Simulation summary

Compound, Symmetry, Theory, Result
Tl2UPuBr8, P2/m, r2SCAN+U, "sizes of spin moments (with spin-orbit coupling, U) 2.62 μB; sizes of spin moments (with spin-orbit coupling, Pu) 4.65 μB; net spin moment (with spin-orbit coupling) 7.75 μB per formula unit"
Ir2Cr, #62, r2SCAN, "sizes of spin moments (with spin-orbit coupling, Cr) 2.06 μB"
Sn5Au2Eu2, #11, r2SCAN, "sizes of spin moments (with spin-orbit coupling, Eu) 6.80 μB"
IrFe3Ta2, #194, r2SCAN, "sizes of spin moments (with spin-orbit coupling, Fe) 2.61 μB"
TcRa2F8, #12, r2SCAN, "sizes of spin moments (with spin-orbit coupling, Tc) 1.70 μB; net spin moment (with spin-orbit coupling) 2.99 μB per formula unit"
MoSnO4, #109, r2SCAN, "sizes of spin moments (with spin-orbit coupling, Mo) 1.13 μB; net spin moment (with spin-orbit coupling) 2.00 μB per formula unit"
IrMgYb2O6, #148, r2SCAN, "sizes of spin moments (with spin-orbit coupling, Yb) 0.67 μB; net spin moment (with spin-orbit coupling) 2.51 μB per formula unit"
FrMoS2O8, #147, r2SCAN+U, "sizes of spin moments (with spin-orbit coupling, Mo) 1.80 μB; net spin moment (with spin-orbit coupling) 3.00 μB per formula unit"
Os2KRb3O8, #164, r2SCAN, "sizes of spin moments (with spin-orbit coupling, Os) 0.65 μB; sizes of spin moments (with spin-orbit coupling, O) 0.17 μB"
NpZnBa2O6, #225, r2SCAN+U, "sizes of spin moments (with spin-orbit coupling, Np) 0.98 μB"
CoBiLiF6, #163, r2SCAN+U, "sizes of spin moments (with spin-orbit coupling, Co) 2.64 μB"
Au12TiMg3, #123, r2SCAN, "sizes of spin moments (with spin-orbit coupling, Ti) 1.22 μB"
K2YbMoO8P, #73, r2SCAN, "sizes of spin moments (with spin-orbit coupling, Yb) 0.87 μB; net spin moment (with spin-orbit coupling) 0.92 μB per formula unit"
PuFeRbSe3, #11, r2SCAN+rVV10, "sizes of spin moments (with spin-orbit coupling, Fe) 3.30 μB; sizes of spin moments (with spin-orbit coupling, Pu) 4.54 μB"
FrYbS2, R-3m, r2SCAN+rVV10, "sizes of spin moments (with spin-orbit coupling, Yb) 0.67 μB"
NpSeI, Pmmn, r2SCAN+rVV10, "sizes of spin moments (with spin-orbit coupling, Np) 3.60 μB"